- GeSSe (P3m1): LDA volume of the conventional unit cell (Z = 1) 60.05 Å³
- tetragonal PtRu2Sc3 (P4/mmm): PBEsol unit cell volume 97.57 Å³, number of atoms in the cell 6, volume per atom 16.26 Å³
- monoclinic PtSn2NbTe8 (P2/m): optPBE-vdW unit-cell volume (12 atoms) 373.4 Å³
- TiMo4Re2Se8 (P-1): r2SCAN cell volume 314.5 Å³, number of formula units Z 1